Simulation summary

compound, space group, functional, linear pressure coefficient of Eg [meV/GPa], computed V(dE_g/dV) [eV], computed logarithmic volume derivative of the minimum direct bandgap [eV], volume scaling exponent of the magnetic moment, bulk modulus of elasticity [GPa]
MgTi2P3O12, R-3c, r²SCAN+U, -0.7, 0.09, 0.09, 0.45, 134